[PBEsol+DMFT] TaRu3 in Pm-3m: γel = 11.656 mJ/(mol K²)
[r²SCAN] AlPt2RhZn2Zr3 in Amm2, No. 38: hull distance = 24 meV atom⁻¹, atomisation energy per atom = 5.40 eV atom⁻¹, density of states at the Fermi level = 0.57 per eV per atom, unrenormalised electronic heat capacity coefficient = 12.24 mJ/(mol K²), crystallographic density Dx = 9.86 g/cm3, formation energy per atom including spin-orbit coupling = -0.907 eV atom⁻¹